Calculated properties

## Sc2AgSi2 (P4/mbm, #127)
DFT (r2SCAN) results
optical absorption per unit volume of a small spherical particle in water between 400 and 700 nm: 16 μm²/μm³
optical absorption per unit volume of a small spherical particle in water between 700 and 1350 nm: 7.1 μm²/μm³

## CrNb2Te6 (C2/m)
r²SCAN+rVV10 results
volume per atom: 26.9 Å^3/atom

## Ca5SnCl12 (C2/m, #12)
r²SCAN+rVV10 results
Sn 5s orbital occupancy per atom: 2.0
barycentre of the filled part of the Sn 5s band referenced to the valence band edge Ev: -4.29 eV
Sn 5p orbital occupancy per atom: 1.3
Cl 3p orbital occupancy per atom: 5.7
barycentre of the filled part of the Cl 3p band referenced to the valence band edge Ev: -2.36 eV

## AgTaO(SeO3)2 (Cmcm), (110) surface, ending in O over half a plane of Ag, Se and 3 O
r²SCAN+rVV10 results
surface energy γ: 0.50 J m⁻²